Computed values

crystal; functional; remark; refractive index (1550 nm)
amorphous P9Te65Se26; r2SCAN with HSE06's shift; a learned potential made the glass; 4.424
glassy Si-Ge-Se-Te (28 at.% Ge, 19 at.% Se and 13 at.% Te, balance Si); r2SCAN with HSE06's shift; a learned potential made the glass; 3.924
glassy Se-Ge-S (33 at.% Ge and 30 at.% S, balance Se); r2SCAN with HSE06's shift; a learned potential made the glass; 2.302
glassy Te-Ga (12 at.% Ga, balance Te); r2SCAN with HSE06's shift; a learned potential made the glass; 4.526
glassy Te-Ge-Sb-Se (12 at.% Ge, 11 at.% Sb and 5 at.% Se, balance Te); r2SCAN with HSE06's shift; a learned potential made the glass; 4.672
glassy Se-Sb-Ge (35 at.% Sb and 10 at.% Ge, balance Se); r2SCAN with HSE06's shift; a learned potential made the glass; 3.401
glassy Te-As-Sb (28 at.% As and 27 at.% Sb, balance Te); r2SCAN with HSE06's shift; a learned potential made the glass; 5.037
amorphous As38Se36Te26; r2SCAN with HSE06's shift; a learned potential made the glass; 3.598